## Sr2Bi (I4/mmm)
r²SCAN+rVV10 results
root-mean-square displacement of Sr along one axis at 298 K: 0.124 Å
root-mean-square displacement of Bi along one axis at 298 K: 0.110 Å